When LaAgSb2 [P4/nmm] is calculated with DFT (LDA), the conventional cell volume (8 atoms) is 202.1 Å³.
When monoclinic PtRhCu₁₀ [C2/m] is calculated with HISS, the conventional cell volume is 296.6 Å³ and the number of formula units Z is 2.